{"compound": "monoclinic silver nickel palladium oxide (AgNiPd2O6)", "space_group": "C2/m, no. 12", "method": "r2SCAN+U", "magnetic moment [μB/formula unit]": 1.0}
{"compound": "orthorhombic platinum aluminum silicide (PtAlSi)", "space_group": "Pnma, no. 62", "method": "GGA-PBE", "total spin moment [μB/formula unit]": 0.00}
{"compound": "tetragonal rubidium cadmium chloride (RbCdCl3)", "space_group": "P4/mmm, no. 123", "method": "r2SCAN+rVV10", "magnetic moment [μB per formula unit]": 0.00}
{"compound": "TlFe(CO3)(SeO3)", "space_group": "R-3", "method": "r2SCAN+U+rVV10", "total magnetic moment per formula unit [μ_B]": 0.00}
{"compound": "orthorhombic potassium titanium fluoride (K2TiF5)", "space_group": "Immm, no. 71", "method": "N12", "remark": "another spin order may be lower", "net magnetic moment [μB per formula unit]": 1.00}
{"compound": "Tl2O3", "space_group": "Fddd", "method": "r²SCAN", "magnetic moment [μB per formula unit]": 0.00}
{"compound": "orthorhombic Mn2SiTe4", "space_group": "Pccm, no. 49", "method": "r2SCAN+rVV10", "magnetic moment [μB/formula unit]": 0.00}
{"compound": "MnPd2Au", "space_group": "Fm-3m", "method": "LDA (VWN)", "remark": "other calculations of this phase find no net moment", "net magnetic moment [μB per formula unit]": 4.53}
{"compound": "orthorhombic titanium chromium oxide (TiCrO4)", "space_group": "Pmn21, no. 31", "method": "GGA-PBEsol", "magnetic moment [μB per formula unit]": 2.00}
{"compound": "LiYTe2", "space_group": "I-42d", "method": "HSEsol", "magnetic moment per formula unit [μB]": 0.00}
{"compound": "rhombohedral Y-Fe-Al compound Y2Fe9Al8", "space_group": "R-3m, no. 166", "method": "r²SCAN", "total magnetic moment per formula unit [μ_B]": 17.9}
{"compound": "tetragonal Rb4(O2)Br2", "space_group": "I4/mmm, no. 139", "method": "r2SCAN+rVV10", "magnetic moment [μB/formula unit]": 0.00}
{"compound": "BaNiZnP4", "space_group": "I-4m2", "method": "r²SCAN", "total magnetic moment per formula unit [μ_B]": 0.00}
{"compound": "trigonal Hf-Ta-Fe compound Hf3TaFe8", "space_group": "P3m1, no. 156", "method": "GGA-PBE", "magnetic moment [μB/formula unit]": 11.75}
{"compound": "monoclinic barium platinum nitride (Ba8PtN2)", "space_group": "C2/m, no. 12", "method": "r2SCAN+rVV10", "magnetic moment per formula unit [μB]": 0.35}
{"compound": "Mn2SiO4", "space_group": "Pnma", "method": "r2SCANh", "remark": "in its own antiferromagnetic order", "net moment [μB/formula unit]": 0.00}